DFT results

Formula; Symmetry; Theory; Remark; Energy of mixing from Ge and C in the Fd-3m structure [meV/atom]
zinc-blende GeC; -; DFT (LDA); doubtful: it includes the strain energy of another functional's geometry; 440.3
Ge5C3; P-43m; DFT (LDA); doubtful: it includes the strain energy of another functional's geometry; 636.6